DFT results

NbTaC2 (space group P-6, no. 174) | PET-MAD-S 1.6 (machine-learned potential) | cell volume (12 atoms) 147.1 Å³
quaternary Heusler CoFeCrGe (space group F-43m, no. 216) | DFT-LDA | cell volume (Z = 4) 174.7 Å³
BaLa2Ga2As4 (space group P21/c) | r2SCAN meta-GGA | cell volume 1006 Å³ | number of atoms in the cell 36
TiCoO3 (space group R-3, no. 148) | revTPSS | cell volume (hexagonal axes) 306.9 Å³ | number of atoms in the cell 30 | volume per atom 10.23 Å³
B-α SnCsI3 | r2SCAN meta-GGA | cell volume 241.0 Å³ | number of formula units Z 1
MgSmPO (space group R-3m, no. 166) | GGA-PBEsol | cell volume (hexagonal axes, 24 atoms) 434.8 Å³
IrFe3 (space group P4/mmm, no. 123) | r2SCAN meta-GGA | cell volume 50.96 Å³ | number of atoms in the cell 4
BiAu4Pd4 (space group I4/mmm, no. 139) | r2SCAN+SOC | cell volume 307.4 Å³ | number of formula units Z 2